formula  symmetry  functional  result
Fr5CuO2Te  P4/mmm  PBEsol  lowest zone-center optical phonon frequency (negative if imaginary) 24.41 cm-1
SnNi2Pd  P4/mmm  PET-OMat-S (machine-learned potential)  lowest zone-center optical phonon frequency (negative if imaginary) 114.9 cm-1
SnNiSc  F-43m  PBEsol  lowest zone-center optical phonon frequency (negative if imaginary) 172.7 cm-1; λe-ph 0.498; electronic mean free path at T = 300 K 3.386 nm
CoWZrSi2  I-4m2  BEEF-vdW  lowest zone-center optical phonon frequency (negative if imaginary) 111.8 cm-1
AsSeI  C2/m  MACE-MPA-0+D3(BJ) (machine-learned potential)  lowest zone-center optical phonon frequency (negative if imaginary) 57.07 cm-1
Sn2Ge3C  Imm2  HSE06  lowest zone-center optical phonon frequency (negative if imaginary) 47.96 cm-1
SnZnCu2Se2Te2  Fmm2  PBEsol  lowest zone-center optical phonon frequency (negative if imaginary) 50.67 cm-1; isotropic average of the lattice thermal conductivity tensor at 300 K 6.887 W m-1 K-1; directionally averaged lattice thermal conductivity at 300 K without isotope scattering 7.001 W m-1 K-1
SrCaF2  R-3m  vdW-DF3-opt2  lowest zone-center optical phonon frequency (negative if imaginary) 113.3 cm-1